Simulation summary

Q: What does DFT-r2SCAN give for Ca₄Au₃Sn (Pmm2)?
A: The D(EF) with spin-orbit interaction is 0.49 per eV per atom.

Q: What does HSEsol give for AgAu₄I₄Br (I2₁2₁2₁)?
A: The cell volume per atom is 37.7 Å3/atom.